Simulation summary

MnCuNa₂F₈ (space group C2/m, No. 12) / r²SCAN+U / conventional cell volume 303.6 Å³ / number of formula units Z 2
NiNbMo (space group Ima2, No. 46) / r²SCAN / conventional cell volume 176.7 Å³ / number of atoms in the cell 12 / volume per atom 14.73 Å³
SrSeF₆ (space group C2/m, No. 12) / r²SCAN / conventional cell volume 298.6 Å³ / number of formula units Z 2
HgNa₂GeSe₄ (space group I-4, No. 82) / r²SCAN / conventional cell volume (16 atoms) 462.4 Å³
CsCu3O4 (space group Cmmm) / PBE / conventional cell volume (Z = 2) 299.0 Å³
Ga₅IrTi (space group P4/mmm, No. 123) / PET-OMat-S (machine-learned potential) / conventional cell volume (7 atoms) 117.0 Å³
Zn5S3Se2 (space group R3m) / Stillinger-Weber (force field) / conventional cell volume (hexagonal axes) 630.5 Å³ / number of atoms in the cell 30
Nb₂O₅ (niobia) (space group Pbam, No. 55) / LDA / conventional cell volume 232.9 Å³ / number of formula units Z 2